First-principles data

compound	space group	theory	result
stannite copper magnesium tin selenide	-	hybrid DFT (HSE06)	conventional cell volume 388.5 Å³; number of formula units Z 2
pyrite-type silicon dioxide	-	r2SCAN+D4	volume of the unit cell (Z = 4) 87.19 Å³
YLuNi8Cd2	P-4m2	BEEF-vdW	conventional cell volume (12 atoms) 175.5 Å³
orthorhombic Ti2CO2	Pnnm, No. 58	r2SCAN+rVV10	conventional cell volume (Z = 4) 213.8 Å³
orthorhombic ZrGeSi	Cmcm, No. 63	DFT (r2SCAN)	unit-cell volume 210.2 Å³; number of atoms in the cell 12; volume per atom 17.52 Å³
cubic TcNaSiO6	F-43m, No. 216	DFT (r2SCAN)	unit-cell volume (Z = 4) 376.9 Å³
face-centered cubic molybdenum	-	AM05	cell volume V 62.12 Å³; number of atoms in the cell 4
Rb2ZrBr3Cl3	Fmm2	MS1	volume of the unit cell (36 atoms) 1226 Å³
triclinic Ba3As2P4N8O6	P-1, No. 2	r2SCAN+SOC	unit cell volume 315.6 Å³; number of formula units Z 1
tetragonal InAgPt2	P4/mmm, No. 123	hybrid DFT (HSE06)	unit cell volume 66.62 Å³; number of atoms in the cell 4; volume per atom 16.66 Å³
orthorhombic Cu6La2CaBa3O14	Cmm2, No. 35	DFT (r2SCAN)	unit-cell volume 690.0 Å³; number of formula units Z 2
ScTaFe2	P4/mmm	DFT (r2SCAN)	cell volume 58.56 Å³; number of atoms in the cell 4